Calculations on titanium on the lutetium site (Ti(Lu)) in scheelite-type LuO4V (space group I41/a, tetragonal) (sublattice concentration 1/4) with BEEF-vdW yield a total magnetization of the cell of 0.979 μB and a max. atomic spin moment ms of 0.729 μB.
Calculations on rhombohedral ordered In0.5Al0.5CrO3 (space group R3, rhombohedral) with r2SCAN+U yield a modulus of elasticity in shear of 111 GPa, a Young's modulus of 286 GPa, a transverse contraction ratio of 0.29, a theoretical density of 5.60 g cm⁻³, a bulk modulus under hydrostatic loading of 222 GPa and an A^U of 0.06.
Calculations on Ba2CaUO6 (space group P21/c) with r²SCAN yield a mean longitudinal optical phonon energy of 51 meV.
With PET-OMat-S (machine-learned potential), we obtain for tetragonal Ca2La4Pd5Pt (space group I4/mmm, tetragonal) a cell volume per atom of 24 Å³/atom.
Calculations on ScZr2Rh9 (space group P4/mmm) with r²SCAN yield an ε2^inter(3 eV) of 19 and an ε2^inter(5 eV) of 10.
With r2SCAN+rVV10, we obtain for monoclinic NbNiPdTe3 (space group P21/m, monoclinic) a Re εr at 633 nm wavelength of 8.8 and an imaginary permittivity ε″ at 633 nm of 16.
Calculations on a silicon vacancy (V(Si)) in petedunnite (CaO6Si2Zn) (space group C2/c, monoclinic) with HSE yield an Ec − ε(2+/+) of 5.98 eV, an ε(+/0) − Ev of 1.48 eV, an Ec − ε(+/0) of 4.69 eV, an ε(0/-) − Ev of 2.39 eV and an Ec − ε(0/-) of 3.78 eV.
Calculations on a (110) slab of chalcopyrite N2SnZn (space group I-42d, tetragonal) (thickness t = 5.0 Å) with AM05 (remark: doubtful: it includes the strain energy of another functional's geometry) yield a surface energy per unit area of 1.7 J/m².